Simulation summary

Crystal & Symmetry & Theory & Result \\
\hline
monoclinic NiPd$_8$Cu$_2$ & C2/m & r2SCAN meta-GGA & ΔH$_f$ -0.03 eV atom⁻¹ \\
orthorhombic MgPd$_6$Pt$_5$ & Cmmm & r2SCAN meta-GGA & minimum Pd–Pt interatomic distance 2.72 Å; minimum Mg–Pd interatomic distance 2.75 Å; Pt–Pt nearest-neighbor distance 2.76 Å \\